Calculated properties

Crystal & Symmetry & Functional & Remark & Result \\
\hline
NaPb & P4/mmm & RPBE & - & unit cell volume (Z = 1) 60.92 Å³ \\
NaCl-type HfC & - & PBEsol & - & unit cell volume (Z = 4) 97.94 Å³ \\
HgW3V2 & #129 & r2SCAN & - & unit cell volume 192.0 Å³; number of formula units Z 2 \\
PtIr & #141 & LDA & - & unit cell volume 115.1 Å³; number of formula units Z 4 \\
CoRu3WSi5 & #99 & PBEsol & - & unit cell volume 122.8 Å³; number of atoms in the cell 10 \\
Sn2STe & #123 & PBE & - & unit cell volume 117.2 Å³; number of atoms in the cell 4 \\
Ca5V3O13 & P63/m & r2SCAN & - & unit cell volume (Z = 2) 580.4 Å³ \\
AgNa2PS4 & #82 & r2SCAN & - & unit cell volume 354.9 Å³; number of atoms in the cell 16; volume per atom 22.18 Å³ \\
HgHCl & #129 & rev-vdW-DF2 & - & unit cell volume 143.6 Å³; number of formula units Z 2; volume per atom 23.93 Å³ \\
TiAlGe & P4/nmm & r2SCAN & - & unit cell volume (6 atoms) 99.72 Å³ \\
BiLi2NaBr6 & #148 & PET-MAD-S 1.6+D3(BJ) (machine-learned potential) & - & unit cell volume (hexagonal axes) 842.1 Å³; number of formula units Z 3; volume per atom 28.07 Å³ \\
LaMg5Sr4 & #123 & PBEsol & - & unit cell volume (Z = 1) 339.6 Å³ \\
AuIn2 & P-3m1 & PBE & - & unit cell volume 73.88 Å³; number of atoms in the cell 3 \\
cubic LaTiO3 & Pm-3m & r2SCAN & - & unit cell volume (Z = 1) 60.97 Å³ \\
Zr4CuAu3AlGa3 & R3m & r2SCAN & - & unit cell volume (hexagonal axes, Z = 3) 715.3 Å³; volume per atom 19.87 Å³ \\
MgAg2 & Cmcm & optB88-vdW & - & unit cell volume 220.6 Å³; number of formula units Z 4 \\
NbTaCs2O6 & #123 & RPBE & - & unit cell volume 145.0 Å³; number of atoms in the cell 10 \\
Cu2NiMo2Ru3 & #21 & PBEsol & - & unit cell volume 208.4 Å³; number of formula units Z 2 \\
BeHfN2 & P3m1 & r2SCAN & - & unit cell volume 41.56 Å³; number of atoms in the cell 4 \\
AgHf2 & #139 & PBEsol & - & unit cell volume (Z = 2) 119.0 Å³; volume per atom 19.83 Å³ \\
AlNb & #194 & MS2 & - & unit cell volume (Z = 2) 69.05 Å³; volume per atom 17.26 Å³ \\
tetragonal TiBaO3 & #99 & PBEsol & doubtful & unit cell volume (Z = 1) 64.06 Å³ \\
TiLuGe & #129 & MACE-MPA-0 (machine-learned potential) & - & unit cell volume (6 atoms) 118.6 Å³; volume per atom 19.77 Å³ \\
Sn & P63/mmc & GFN1-xTB (tight binding) & - & unit cell volume (8 atoms) 275.8 Å³ \\